Calculated properties

Pm-3m ScPd3(100) on Fd-3m ZnRh2O4(100) by r2SCAN+rVV10 (remark: this method failed a lab check: work of separation) -> work of separation 4.13 J/m²
Fm-3m Al(100) on Pnma NiGe(001) by r2SCAN+rVV10 -> work of separation 2.21 J/m², shortest distance across 2.47 Å, contact potential -0.20 eV